ThPoO4 [P4/mmm] by r²SCAN -> formation energy from the elements -2.58 eV atom⁻¹
TaWMo2 [Cmm2] by PBEsol -> formation energy from the elements -0.07 eV atom⁻¹
GdCs9Te6 [I-4] by PBE -> formation energy from the elements -1.08 eV atom⁻¹
Mg3Zn4S2Se5 [R3m] by PET-OMAD-S (machine-learned potential) -> formation energy from the elements -0.94 eV atom⁻¹
ordered Ge0.125Si0.875 [Cm], starting from the monoclinic Cm structure by PBE (remark: doubtful: it includes the strain energy of another functional's geometry) -> formation energy from the elements 0.01 eV atom⁻¹
TiNiBa2O6 [P-3m1] by r2SCAN+rVV10 -> formation energy from the elements -2.68 eV atom⁻¹
LuTl2NaF6 [Pmma] by r²SCAN -> formation energy from the elements -3.09 eV atom⁻¹
TlSbSe2 [P2_1/m] by r2SCAN+rVV10 -> formation energy from the elements -0.39 eV atom⁻¹
LiCa2Al [Fm-3m] by r²SCAN -> formation energy from the elements -0.17 eV atom⁻¹
V3O4 [Imma] by r2SCAN+U -> formation energy from the elements -2.39 eV atom⁻¹
Pt3NaB [P6/mmm] by r²SCAN -> formation energy from the elements -0.51 eV atom⁻¹
ThSb3 [P4/nmm] by r2SCAN+rVV10 -> formation energy from the elements -0.60 eV atom⁻¹
WC-type ZrSe by r2SCAN+rVV10 -> formation energy from the elements -1.59 eV atom⁻¹
MnLiB4 [P6/mmm] by r²SCAN -> formation energy from the elements -0.24 eV atom⁻¹
VMgGe [I4/mmm] by r²SCAN -> formation energy from the elements -0.27 eV atom⁻¹
KSb3Te2 [P-3m1] by r²SCAN -> formation energy from the elements -0.33 eV atom⁻¹
Sn2GaLi5 [I-42d] by r²SCAN -> formation energy from the elements -0.39 eV atom⁻¹
K3OBr [P6_3/mmc] by vdW-DF-cx -> formation energy from the elements -1.37 eV atom⁻¹
AlMoWCu [F-43m] by PBE (remark: doubtful: it includes the strain energy of another functional's geometry) -> formation energy from the elements 0.17 eV atom⁻¹
Hf2KTe6 [Amm2] by r2SCAN+rVV10 -> formation energy from the elements -0.87 eV atom⁻¹
InNa3SiO5 [Pna2_1] by r²SCAN -> formation energy from the elements -2.22 eV atom⁻¹
AlAsO4 [Pnma] by r²SCAN -> formation energy from the elements -2.15 eV atom⁻¹ [measured: AlAsO4 (P3121): formation enthalpy = -1431.1 kJ/mol (298.15 K)]
L12-ordered AgAu3 by optB88-vdW -> formation energy from the elements -0.05 eV atom⁻¹
N2O2CoF4 [P2/m] by r2SCAN+U+rVV10 -> formation energy from the elements -1.19 eV atom⁻¹
IrTlF6 [R-3m] by r²SCAN -> formation energy from the elements -1.83 eV atom⁻¹
Mg2LaH7 [P4_12_12] by r²SCAN -> formation energy from the elements -0.30 eV atom⁻¹
Ga3Al5As8 [Cm] by PBE -> formation energy from the elements -0.43 eV atom⁻¹
Li2SiS3 [Cmc2_1] by PBE -> formation energy from the elements -1.07 eV atom⁻¹
CuSi3P4 [Pmm2] by r²SCAN -> formation energy from the elements -0.14 eV atom⁻¹
YPt2 [Fd-3m] by r²SCAN -> formation energy from the elements -1.17 eV atom⁻¹
YTlTe2 [R-3m] by PBEsol -> formation energy from the elements -1.03 eV atom⁻¹
Nb2C [P-3m1] by r2SCAN+rVV10 -> formation energy from the elements -0.59 eV atom⁻¹ [measured: Nb2C (phase not stated): formation enthalpy = -195 kJ/mol, or -0.6737 eV/atom (298 K)]